[r2SCAN with HSE06 band edges] loellingite iron diarsenide, substitutional silicon impurity at the arsenic site (Si_As), in the growth environment that most promotes this defect (remark: further charges may be stable): formation energy for E_F in the middle of the band gap = 0.91 eV
[r2SCAN with HSE06 band edges] monoclinic ordered ZnTe0.5S0.5 (Cm), substitutional nitrogen impurity at the sulfur site (N_S), Wyckoff position 2a at (0.18, 0, 0.05), chemical potentials most favourable to the defect: formation energy for E_F in the middle of the band gap = 1.24 eV
[r2SCAN with HSE06 band edges] monoclinic RuPS (P21/c), substitutional oxygen impurity at the sulfur site (O_S), in the growth environment that most promotes this defect (remark: further charges may be stable): formation energy for E_F in the middle of the band gap = 1.84 eV
[r2SCAN+rVV10 with HSE06 band edges] Ba3Sb2S7 (C2/c), interstitial H, in the growth that favours it most: formation energy for E_F in the middle of the band gap = 1.14 eV